Within learned potential, on a structure that it relaxed and DFT didn't, a (001)-oriented orthorhombic Ti-Ni-Pt compound Ti₂NiPt surface in Pmmn, No. 59 is found to have a C adsorption energy from a machine-learned potential (geometry optimized with that potential, not DFT) of 2.48 eV, an O adsorption energy from a machine-learned potential (geometry optimized with that potential, not DFT) of -2.19 eV and a MLIP-predicted adsorption energy difference (C minus O) at the MLIP-optimized geometry without DFT reoptimization of 4.66 eV.